Simulation summary

When CoMn2O6 in P-31m, #162 is calculated with r2SCAN+U+rVV10, the heat of formation is -1.4 eV per atom.
When a Ni-on-Mg substitution (Ni_{Mg}) in BaMg(CO3)2 (barium magnesium carbonate) in R-3, #148 (growth conditions most conducive to defect formation) is calculated with r2SCAN with HSE06 band edges, the formation energy at the VBM for charge state +1 is -0.45 eV, the formation energy at the VBM for charge state 0 is 0.46 eV, the formation energy at the VBM for charge state -1 is 5.36 eV and the formation energy at the VBM for charge state -2 is 10.44 eV.
We ran DFT (r2SCAN) on Pt5InSb in P4/mmm, #123 and found that its shear modulus G is 63.5 GPa, its elastic modulus (E) is 172 GPa, its Poisson coefficient is 0.35, its calculated density is 16.4 g/cm3, its bulk modulus B is 195 GPa and its Ranganathan–Ostoja-Starzewski anisotropy index is 0.45.
When Ce3Cu4Sn4 in Immm is calculated with DFT (r2SCAN), the net spin moment is 0.0 μB/atom.
When stannite Cu2HgSnSe4 is calculated with DFT (r2SCAN), the minimum optical phonon frequency ω_min at the Γ point (imaginary modes negative) is 35.97 cm^-1.
When Cs2NpO2Se2 in C2/m, #12 is calculated with r2SCAN+rVV10, the size of the spin moment per neptunium atom with spin-orbit interaction included is 0.88 Bohr magnetons.
We ran DFT (r2SCAN) on a (10-10)-oriented surface of Ho3Mn3Ga2Si in P-62m, #189 (terminated by a half-occupied layer of Ho, with Ga and Mn beneath) and found that its vacuum work function is 3.6 eV.
We ran r2SCAN+rVV10 on Cs3In2I7 in I4/mmm, #139 and found that its calculated bandgap energy is 0.0 eV.
When melt-quenched amorphous Si–B–Al–O–N (25.9 at.% Si, 8.9 at.% B, 2.2 at.% Al, 52.3 at.% O and 10.7 at.% N) is calculated with r2SCAN+rVV10 (remark: a learned potential made the glass; the cells have voids), the average Al Born effective charge Z* is 2.69 e, the average B Born effective charge Z* is 2.07 e, the average N Born effective charge Z* is -1.93 e, the average O Born effective charge Z* is -1.67 e and the average Si Born effective charge Z* is 3.24 e.
When La2Zn4Ga3Al in P-4m2, #115 is calculated with DFT (r2SCAN), the principal EFG component Vzz at the La site is 6.17 ×10²¹ V/m², the η of the EFG at La is 0.26, the La NQCC (absolute value) is 30.7 MHz, the highest-frequency La NQR line is 6.54 MHz, the principal EFG component Vzz at the Al site is -2.70 ×10²¹ V/m² and the η of the EFG at Al is 0.00.
We ran r2SCAN+rVV10 on V2MoSe4S2 in P3m1, #156 and found that its avg. Bader charge (V) is 1.34 e, its avg. Bader charge (Mo) is 1.35 e, its avg. Bader charge (Se) is -0.67 e and its avg. Bader charge (S) is -0.68 e.
We ran r2SCAN with HSE06 band edges on Ge on Lu's site in Lu2Ge2O7 in P-1 (site 2i at 0.23 0.45 0.24, in the growth that favours it most) and found that its formation energy at the VBM for charge state +1 is -1.39 eV, its formation energy at the VBM for charge state 0 is 1.83 eV and its formation energy at the VBM for charge state -1 is 4.60 eV.
We ran SevenNet-0 (machine-learned potential) on VSn2PtS7Te in Cm, #8 and found that its G_VRH is 13.60 GPa, its Young's modulus (Voigt–Reuss–Hill average) is 35.46 GPa, its highest Γ-point phonon frequency of the simulation cell is 320.3 cm^-1, its mixing enthalpy with respect to R3m Sn3PtS7Te and R3m V3PtS7Te is -2.726 meV per atom, its Poisson's ratio (Voigt–Reuss–Hill average) is 0.304 and its longitudinal acoustic velocity (polycrystalline average) is 3.126 km/s.
We ran MS-PBEl on a Mo-on-Cr substitution (Mo_{Cr}) in quaternary Heusler CrFeCoGa in F-43m, #216 (substituted fraction x = 1/8) (remark: doubtful: it includes the strain energy of another functional's geometry) and found that its energy of substitution is -0.1 eV.
We ran r2SCAN+U on CaW2O6 in C2/m, #12 (300 K) and found that its 50% thermal conductivity accumulation frequency at 100 nm grain size is 79 cm^-1 and its 90% thermal conductivity accumulation frequency at 100 nm grain size is 265 cm^-1.
When a Zr-on-Ag antisite (Zr_{Ag}) in Ag2Zr(SeO3)2F2 in Cmce, #64 (Wyckoff 8d, x = 0.22, y = 0, z = 0, at equilibrium with the competing phases the host would decompose into) is calculated with r2SCAN with HSE06 band edges (remark: further charges may be stable), the defect formation energy at mid-gap is 3.66 eV.